Simulation summary

C20H28N2O4 (space group No. 2) by r2SCAN+rVV10 => bulk-to-shear modulus ratio 3.13, longitudinal elastic wave velocity (v_l) 4.39 km/s, transverse wave speed c_T 2.08 km/s, mean acoustic wave velocity 2.33 km/s, T_D 344 K, minimum phonon thermal conductivity 1.2 W m-1 K-1
copper sesquioxide (space group No. 43) by DFT (r2SCAN) => bulk-to-shear modulus ratio 2.13, longitudinal elastic wave velocity (v_l) 5.70 km/s, transverse wave speed c_T 3.06 km/s, mean acoustic wave velocity 3.42 km/s, T_D 476 K, minimum phonon thermal conductivity 1.4 W m-1 K-1
barium tin germanide (Ba2Sn5Ge) (space group No. 107) by DFT (r2SCAN) (remark: metallic, and in good metals electrons carry most of the heat) => bulk-to-shear modulus ratio 2.37, longitudinal elastic wave velocity (v_l) 2.97 km/s, transverse wave speed c_T 1.54 km/s, mean acoustic wave velocity 1.72 km/s, T_D 161 K, minimum phonon thermal conductivity 0.33 W m-1 K-1
hafnium titanium arsenide (HfTiAs2) (space group No. 187) by DFT (r2SCAN) (remark: metallic, and in good metals electrons carry most of the heat) => bulk-to-shear modulus ratio 1.70, longitudinal elastic wave velocity (v_l) 5.24 km/s, transverse wave speed c_T 3.01 km/s, mean acoustic wave velocity 3.34 km/s, T_D 376 K, minimum phonon thermal conductivity 0.89 W m-1 K-1
MgTaZn2 (space group P4/mmm) by DFT (r2SCAN) (remark: metallic, and in good metals electrons carry most of the heat) => bulk-to-shear modulus ratio 1.65, longitudinal elastic wave velocity (v_l) 4.63 km/s, transverse wave speed c_T 2.68 km/s, mean acoustic wave velocity 2.97 km/s, T_D 351 K, minimum phonon thermal conductivity 0.87 W m-1 K-1
C11H11ClN2O3 (space group No. 2) by r2SCAN+rVV10 => bulk-to-shear modulus ratio 3.20, longitudinal elastic wave velocity (v_l) 3.62 km/s, transverse wave speed c_T 1.70 km/s, mean acoustic wave velocity 1.91 km/s, T_D 269 K, minimum phonon thermal conductivity 0.87 W m-1 K-1
Sc-Ag-Zn compound Sc3Ag2Zn4 (space group No. 12) by DFT (r2SCAN) (remark: metallic, and in good metals electrons carry most of the heat) => bulk-to-shear modulus ratio 1.97, longitudinal elastic wave velocity (v_l) 4.78 km/s, transverse wave speed c_T 2.63 km/s, mean acoustic wave velocity 2.93 km/s, T_D 335 K, minimum phonon thermal conductivity 0.82 W m-1 K-1
Y2VO4(AsO4) (space group No. 119) by DFT (r2SCAN) => bulk-to-shear modulus ratio 2.48, longitudinal elastic wave velocity (v_l) 6.88 km/s, transverse wave speed c_T 3.52 km/s, mean acoustic wave velocity 3.95 km/s, T_D 497 K, minimum phonon thermal conductivity 1.4 W m-1 K-1
MnGeO4 (space group No. 65) by r2SCAN+U => bulk-to-shear modulus ratio 1.80, longitudinal elastic wave velocity (v_l) 8.75 km/s, transverse wave speed c_T 4.94 km/s, mean acoustic wave velocity 5.49 km/s, T_D 777 K, minimum phonon thermal conductivity 2.3 W m-1 K-1
barium nitride (BaN) (space group No. 12) by r2SCAN+rVV10 => bulk-to-shear modulus ratio 1.60, longitudinal elastic wave velocity (v_l) 3.28 km/s, transverse wave speed c_T 1.92 km/s, mean acoustic wave velocity 2.13 km/s, T_D 219 K, minimum phonon thermal conductivity 0.48 W m-1 K-1